Computed values

| Formula | Space group | Theory | Ta-5d N(EF) per eV per Ta atom | V-3d N(EF) per eV per V atom | Rh-4d N(EF) per eV per Rh atom |
|---|---|---|---|---|---|
| TaVRh | Amm2 | DFT (r2SCAN) | 0.98 | 1.10 | 0.59 |